Calculated properties

According to PBEsol+DMFT, ScPdGa (P-6m2, #187) has an electronic heat capacity coefficient γ of 3.420 mJ/(mol K²).
At the r2SCAN+rVV10 level, CuAu2Br6 (P21/c, #14) shows an energy above hull of 23 meV/atom, a cohesive energy of 2.51 eV/atom, a states at Fermi level of 0.06 per eV per atom, an unenhanced Sommerfeld coefficient of 1.35 mJ/(mol K²), a density of 6.43 g/cm³ and a formation energy with spin-orbit coupling of -0.211 eV/atom.
According to DFT-r2SCAN, Zr2Ir5Sn (Pbam, #55) has an energy above hull of 0.0 meV/atom, a cohesive energy of 7.08 eV/atom, a states at Fermi level of 0.34 per eV per atom, an unenhanced Sommerfeld coefficient of 6.48 mJ/(mol K²), a density of 16.11 g/cm³ and a formation energy with spin-orbit coupling of -0.770 eV/atom.
At the DFT-r2SCAN level, Y2PdPt4Si3 (P-4m2, #115) shows an energy above hull of 90 meV/atom, a cohesive energy of 5.96 eV/atom, a states at Fermi level of 0.50 per eV per atom, an unenhanced Sommerfeld coefficient of 11.8 mJ/(mol K²), a density of 10.84 g/cm³ and a formation energy with spin-orbit coupling of -1.033 eV/atom.
At the DFT-r2SCAN level, FeRh5Pt6 (Immm) shows an energy above hull of 23 meV/atom, a cohesive energy of 5.59 eV/atom, a states at Fermi level of 1.19 per eV per atom, an unenhanced Sommerfeld coefficient of 33.6 mJ/(mol K²), a density of 16.68 g/cm³ and a formation energy with spin-orbit coupling of -0.098 eV/atom.
According to DFT-r2SCAN, CuGa2 with Pd on 1 of 7 Cu sites and Pb on 3 of 14 Ga sites (remark: it fails the test of stability) has a volume change on forming from the elements of -3.48 %, a heat of formation of -0.0255 eV/atom and an energy above competing phases of 0.102 eV/atom.
According to DFT-r2SCAN, Fe4Ni3Si (Immm, #71) has an energy above hull of 74 meV/atom, a cohesive energy of 4.82 eV/atom, a states at Fermi level of 0.56 per eV per atom, an unenhanced Sommerfeld coefficient of 10.56 mJ/(mol K²) and a density of 7.82 g/cm³.
At the DFT-r2SCAN level, Hf4MnIn3 (P4/mmm, #123) shows an energy above hull of 32 meV/atom, a cohesive energy of 4.69 eV/atom, a states at Fermi level of 0.54 per eV per atom, an unenhanced Sommerfeld coefficient of 10.16 mJ/(mol K²), a density of 11.2 g/cm³ and a formation energy with spin-orbit coupling of -0.209 eV/atom.
According to DFT-r2SCAN, Nb13W3 (Amm2, #38) has an energy above hull of 11 meV/atom, a cohesive energy of 6.73 eV/atom, a states at Fermi level of 1.18 per eV per atom, an unenhanced Sommerfeld coefficient of 44.5 mJ/(mol K²), a density of 10.41 g/cm³ and a formation energy with spin-orbit coupling of -0.005 eV/atom.
At the DFT-r2SCAN level, Ba3Zn2 (P4/mmm, #123) shows an energy above hull of 36 meV/atom, a cohesive energy of 1.94 eV/atom, a states at Fermi level of 0.84 per eV per atom, an unenhanced Sommerfeld coefficient of 9.90 mJ/(mol K²) and a density of 4.52 g/cm³.
At the DFT-r2SCAN level, lacunar spinel GaV4S8 (F-43m, #216) shows an isochoric heat capacity (50 K) of 42 J/(mol K), an isochoric heat capacity (100 K) of 134 J/(mol K), an isochoric heat capacity (200 K) of 243 J/(mol K), an isochoric heat capacity (298 K) of 282 J/(mol K), an isochoric heat capacity (600 K) of 313 J/(mol K) and an isochoric heat capacity (1000 K) of 320 J/(mol K).
At the DFT-r2SCAN level, A15 Mo3Si (Pm-3n) shows an energy above hull of 0.0 meV/atom, a cohesive energy of 5.72 eV/atom, a states at Fermi level of 0.44 per eV per atom, an unenhanced Sommerfeld coefficient of 4.12 mJ/(mol K²) and a density of 9.00 g/cm³. In the lab, Mo3Si (Pm-3n) shows a density of 8.97 g/cm³ (A15, X-ray).